Simulation summary

| Formula | Space group | Theory | Electron-phonon coupling λ |
|---|---|---|---|
| beta-MgPd3 | Pm-3m | linear response in PBEsol | 0.29 |